Simulation summary

Task: estimate the r²SCAN+rVV10 result for SrY2S4 [Cmcm].
Answer: electric field gradient (EFG) Vzz at strontium nuclei 5.64 ×10²¹ V/m², EFG asymmetry parameter η at the Sr site 0.29, absolute value of eQV_zz/h at the strontium nucleus 41.6 MHz, frequency of the uppermost Sr NQR line 6.88 MHz, electric field gradient (EFG) Vzz at yttrium nuclei -4.47 ×10²¹ V/m² and EFG asymmetry parameter η at the Y site 0.35

Task: estimate the r²SCAN+rVV10 result for C17H15N3O4S [P-1].
Answer: electric field gradient (EFG) Vzz at sulfur nuclei 8.12 ×10²¹ V/m², EFG asymmetry parameter η at the S site 0.12, absolute value of eQV_zz/h at the sulfur nucleus 13.6 MHz and frequency of the uppermost S NQR line 6.83 MHz

Q: What does DFT (r2SCAN) give for Hf3Mn [Immm]?
A: The electric field gradient (EFG) Vzz at manganese nuclei is 3.06 ×10²¹ V/m², the EFG asymmetry parameter η at the Mn site is 0.22, the absolute value of eQV_zz/h at the manganese nucleus is 24.4 MHz and the frequency of the uppermost Mn NQR line is 7.26 MHz.

Task: estimate the DFT (r2SCAN) result for RaGaAtO6 [P312].
Answer: electric field gradient (EFG) Vzz at astatine nuclei 3.50 ×10²¹ V/m², EFG asymmetry parameter η at the At site 0.00, electric field gradient (EFG) Vzz at oxygen nuclei 13.6 ×10²¹ V/m², EFG asymmetry parameter η at the O site 0.37, absolute value of eQV_zz/h at the oxygen nucleus 8.42 MHz and frequency of the uppermost O NQR line 2.46 MHz

Task: estimate the DFT (r2SCAN) result for Mg3Zn2As4 [C2/m].
Answer: electric field gradient (EFG) Vzz at zinc nuclei -2.58 ×10²¹ V/m², EFG asymmetry parameter η at the Zn site 0.50, absolute value of eQV_zz/h at the zinc nucleus 7.62 MHz and frequency of the uppermost Zn NQR line 2.19 MHz

Q: What does DFT (r2SCAN) give for WFe3Pd12 [P4/mmm]?
A: The electric field gradient (EFG) Vzz at tungsten nuclei is 2.32 ×10²¹ V/m² and the EFG asymmetry parameter η at the W site is 0.27.

Q: What does DFT (r2SCAN) give for HfZrCTe [R3m]?
A: The electric field gradient (EFG) Vzz at hafnium nuclei is 11.9 ×10²¹ V/m², the EFG asymmetry parameter η at the Hf site is 0.00, the absolute value of eQV_zz/h at the hafnium nucleus is 970 MHz, the frequency of the uppermost Hf NQR line is 208 MHz, the electric field gradient (EFG) Vzz at zirconium nuclei is 3.46 ×10²¹ V/m² and the EFG asymmetry parameter η at the Zr site is 0.00.

Task: estimate the DFT (r2SCAN) result for NaGdCr2O8 [I-4m2].
Answer: electric field gradient (EFG) Vzz at sodium nuclei 0.56 ×10²¹ V/m², EFG asymmetry parameter η at the Na site 0.00, absolute value of eQV_zz/h at the sodium nucleus 1.40 MHz, frequency of the uppermost Na NQR line 0.698 MHz, electric field gradient (EFG) Vzz at gadolinium nuclei 2.72 ×10²¹ V/m² and EFG asymmetry parameter η at the Gd site 0.00

Q: What does DFT (r2SCAN) give for TiAgAu [P4/nmm]?
A: The electric field gradient (EFG) Vzz at titanium nuclei is 2.13 ×10²¹ V/m², the EFG asymmetry parameter η at the Ti site is 0.00, the absolute value of eQV_zz/h at the titanium nucleus is 12.7 MHz, the frequency of the uppermost Ti NQR line is 2.72 MHz, the electric field gradient (EFG) Vzz at silver nuclei is 1.28 ×10²¹ V/m² and the EFG asymmetry parameter η at the Ag site is 0.00.

Q: What does DFT (r2SCAN) give for PtSe [P4_2/m]?
A: The electric field gradient (EFG) Vzz at selenium nuclei is -7.80 ×10²¹ V/m² and the EFG asymmetry parameter η at the Se site is 0.24.

Task: estimate the DFT (r2SCAN) result for Hf5Ga2Sb [I4/mcm].
Answer: electric field gradient (EFG) Vzz at gallium nuclei -4.70 ×10²¹ V/m², EFG asymmetry parameter η at the Ga site 0.89, absolute value of eQV_zz/h at the gallium nucleus 19.4 MHz, frequency of the uppermost Ga NQR line 10.9 MHz, electric field gradient (EFG) Vzz at antimony nuclei 3.40 ×10²¹ V/m² and EFG asymmetry parameter η at the Sb site 0.00

Task: estimate the DFT (r2SCAN) result for HfRh2Pd [P4/mmm].
Answer: electric field gradient (EFG) Vzz at hafnium nuclei -2.05 ×10²¹ V/m², EFG asymmetry parameter η at the Hf site 0.00, absolute value of eQV_zz/h at the hafnium nucleus 167 MHz, frequency of the uppermost Hf NQR line 35.7 MHz, electric field gradient (EFG) Vzz at rhodium nuclei -4.25 ×10²¹ V/m² and EFG asymmetry parameter η at the Rh site 0.27